Formula; Symmetry; Functional; Remark; Result
CdCl2-type cadmium bromide; -; vdW-DF3-opt2; -; total spin moment 0.00 μB/formula unit
germanium antimonide; R3m, #160; r2SCAN meta-GGA; -; total spin moment 0.00 μB/formula unit
BaMn2B2O6; I4/mcm; PBE+U; -; total magnetic moment per formula unit 0.00 μB
Ca₈Cd₇As₆Se₆; Cm, #8; r2SCAN meta-GGA; -; magnetic moment 0.00 μB per formula unit
BaTaO3; Pm-3m; GGA-PBEsol; -; total spin moment 0.00 μB per formula unit
InTaO₃; R3m, #160; r2SCAN meta-GGA; -; total moment μ_tot 0.00 μB per formula unit
Fe₂Ni₃Al; C2/m, #12; r2SCAN meta-GGA; -; net magnetic moment per f.u. 7.00 Bohr magnetons
WBe₂C₂; P6₃/mmc, #194; r2SCAN meta-GGA; -; net moment 0.00 μB/formula unit
antifluorite Rb2Te; Fm-3m; r2SCAN meta-GGA; -; total magnetic moment 0.00 μB per formula unit
Li₂PbGeS₄; I4̄2m, #121; r2SCAN meta-GGA; -; total spin moment 0.00 μB per formula unit
PdSe₂Br₆; C2/m, #12; rev-vdW-DF2; -; net moment per formula unit 0.00 μB
Ca₆Sc₄Mg₁₉; F4̄3m, #216; r2SCAN meta-GGA; the magnetic order is undecided; magnetic moment per formula unit 1.59 μB